First-principles data

formula & space group & method & remark & magnetic moment [μB per formula unit] \\
\hline
Bi2NiO6 & P321, no. 150 & r²SCAN+U & the magnetic order is undecided & 1.95 \\
Mn7GaN2 & P4/mmm, no. 123 & r2SCAN & - & 9.87 \\
Ta5VCo10 & Immm, no. 71 & PBEsol & another spin order may be lower & 1.31 \\
BaIrPbO6 & P312, no. 149 & PBEsol & another spin order may be lower & 0.91 \\
SrLaTl2As3 & P21/m, no. 11 & r²SCAN+rVV10 & - & 0.00 \\
CoPt2Ni & P4/mmm, no. 123 & HSE06 & - & 4.41 \\
FeCo3H & Pm-3m, no. 221 & PBE & - & 6.76 \\
Pd5Ga2Ge & Pbam & r2SCAN & - & 0.00 \\
Co5Ni3Pt7 & I4mm, no. 107 & r2SCAN & - & 15.39 \\
MoRu & Pm-3m & LDA & - & 0.00 \\
TmHO & R-3m, no. 166 & r2SCAN & 4f moments left out & 0.00 \\
Dy3Fe2B10 & P2/m & r2SCAN & 4f moments left out; the magnetic order is undecided & 0.00 \\
InGaO & P63/mmc, no. 194 & r2SCAN & - & 0.00 \\
YIr2B2C & I4/mmm, no. 139 & r2SCAN & - & 0.00 \\
GaGe2Sb & R3m & r2SCAN & - & 0.00 \\
SrMg2Al2N4 & Cm & r2SCAN & - & 0.00 \\